1. trigonal Mo4S7Te [P3m1, trigonal], neutral S vacancy (VS) (site 6 of 7), relative to the pure elements, supercell of 36 atoms: r2SCAN+rVV10 E_form 3.43 eV
2. A15 Zr3Au: PBEsol DOS within ~0.2 eV of E_F 1.066 states/eV per atom
3. delafossite CuGaO2 [R-3m, rhombohedral], +1.6% [0001] uniaxial strain, lateral dimensions fixed: LDA static dielectric constant ε_0 10.6
4. rhombohedral CaZn3SeTe3 [R3m, rhombohedral]: r²SCAN formation enthalpy -0.90 eV atom⁻¹
5. hexagonal SmMg2Cu9 [P63/mmc, hexagonal]: r²SCAN (remark: metallic, and in good metals electrons carry most of the heat) ratio of bulk modulus to shear modulus 2.40, speed of longitudinal sound waves 4.83 km/s, shear sound velocity 2.50 km/s, v_m 2.80 km/s, Debye temperature θ_D 342 K, minimum lattice contribution to the thermal conductivity 0.92 W m-1 K-1
6. TiPt6Ga [P4/mmm]: r²SCAN elastic tensor component C11 346 GPa, elastic tensor component C12 196 GPa, elastic tensor component C13 198 GPa, elastic tensor component C33 338 GPa, elastic tensor component C44 101 GPa, elastic tensor component C66 114 GPa
7. MgCd4Te5 [I-4m2], F on Te's site, site 4f at 0 0.5 0.05: r2SCAN+rVV10 with HSE06 band edges 0–0 transition energy for electron capture starting from charge state 0 0.94 eV, reorganization energy for electron capture by the q = 0 defect 1.31 eV
8. tetragonal InAl4P2As3 [I-4m2, tetragonal]: PBEsol compression modulus 74 GPa
9. AlSb [F-43m]: r²SCAN average lattice thermal conductivity at 300 K 62.45 W m-1 K-1, average κ_L at 300 K (isotopically pure) 66.14 W m-1 K-1 [experiment: thermal conductivity 60 W/(m K) (sphalerite, 300 K)]
10. spinel CdMn2O4: r2SCAN+U highest spin moment in any atom-centred sphere 3.35 μB, average spin splitting within 1 eV below the valence band maximum 0.090 eV, average spin splitting in the lowest 1 eV of unoccupied states 0.016 eV
11. CdSe(110) (F-43m)/LaCuOSe(100) (P4/nmm) heterojunction: r2SCAN+rVV10 with HSE06 band edges valence-band offset (CdSe minus LaCuOSe) -1.06 eV, conduction-band offset (CdSe minus LaCuOSe) -2.29 eV
12. triclinic Ho2Zn(SO4)2(TeO3)2 [P-1, triclinic]: r²SCAN average net Bader charge per Ho atom 2.32 e, average net Bader charge per Zn atom 1.41 e, average net Bader charge per Te atom 2.41 e, average net Bader charge per S atom 4.10 e, average net Bader charge per O atom -1.36 e
13. cotunnite-type PbBr2: r2SCAN+rVV10 specific heat capacity at constant volume c_V (T = 298 K) 0.201 J/g·K
14. a-Ge0.9Hf0.1O1.22N0.52/4H-SiC stack: r2SCAN with hybrid band edges (remark: a learned potential made the glass) valence-band offset (4H-SiC minus Ge0.9Hf0.1O1.22N0.52) 1.626 eV
15. tetragonal Ag2HgO4 [I41/a, tetragonal]: MACE-MPA-0 (machine-learned potential) atomic volume 13.6 A^3/atom
16. tetragonal Ag2BeGeO4 [I-4, tetragonal]: r²SCAN (remark: signs depend on the cell's orientation) optical-phonon contribution to the Pockels tensor element r63 2.11 pm/V, optical-phonon contribution to the Pockels tensor element r41 0.42 pm/V, optical-phonon contribution to the Pockels tensor element r13 -1.26 pm/V, optical-phonon contribution to the Pockels tensor element r51 -0.38 pm/V